{"compound": "Ti₂Ta₂Nb₅", "space_group": "P1̄", "method": "r2SCAN meta-GGA", "unit cell volume [Å³]": 160.3, "number of formula units Z": 1}
{"compound": "Ca₃Cd₂P₄", "space_group": "C2/m", "method": "r²SCAN+D3(BJ)-ATM", "unit cell volume (18 atoms) [Å³]": 395.2}
{"compound": "Co₄Nb₂O₉", "space_group": "P3̄c1", "method": "r²SCAN+D3", "remark": "D3 may have made this false", "unit cell volume (Z = 2) [Å³]": 321.0}
{"compound": "CaCu5-type lanthanum pentanickel", "space_group": "P6/mmm", "method": "DFT (PBE)", "unit cell volume (Z = 1) [Å³]": 86.31}
{"compound": "Hf₅Sn₂S₁₂", "space_group": "C2/m", "method": "r²SCAN+rVV10", "unit cell volume [Å³]": 893.4, "number of atoms in the cell": 38, "volume per atom [Å³]": 23.51}
{"compound": "CsYZn₂Po₄", "space_group": "P3̄m1", "method": "r2SCAN meta-GGA", "unit cell volume (Z = 1) [Å³]": 297.4}
{"compound": "Cu₃In", "space_group": "I4/mmm", "method": "HSEsol", "unit cell volume (8 atoms) [Å³]": 109.7}
{"compound": "FeGaAlRhO₆", "space_group": "R3", "method": "r²SCAN+U", "unit cell volume (hexagonal axes) [Å³]": 293.1, "number of atoms in the cell": 30}
{"compound": "NbMoS₄", "space_group": "P6̄m2", "method": "DFT-LDA", "unit cell volume [Å³]": 105.0, "number of formula units Z": 1}
{"compound": "orthorhombic lanthanum indium oxide", "space_group": "Pnma", "method": "PET-OMAD-S (machine-learned potential)", "unit cell volume [Å³]": 284.2, "number of atoms in the cell": 20}
{"compound": "NbZrCN", "space_group": "Pmm2", "method": "r2SCAN meta-GGA", "unit cell volume (Z = 2) [Å³]": 93.17}
{"compound": "TiPdAu₂", "space_group": "Pmmn", "method": "MACE-MPA-0 (machine-learned potential)", "unit cell volume (8 atoms) [Å³]": 132.0, "volume per atom [Å³]": 16.50}
{"compound": "Ba₂Au₄SiGeS₄Se₄", "space_group": "P2", "method": "DFT (PBEsol)", "unit cell volume (16 atoms) [Å³]": 403.4}
{"compound": "Lu₂Cu₃O₇", "space_group": "Pnnm", "method": "r2SCAN meta-GGA", "unit cell volume [Å³]": 557.3, "number of formula units Z": 4}
{"compound": "BaInAlTe₄", "space_group": "P4/nbm", "method": "SevenNet-l3i5 (machine-learned potential)", "unit cell volume [Å³]": 541.3, "number of formula units Z": 2, "volume per atom [Å³]": 38.67}
{"compound": "KNaBa₂I₆", "space_group": "R3", "method": "r²SCAN+rVV10", "unit cell volume (hexagonal axes) [Å³]": 1425, "number of formula units Z": 3}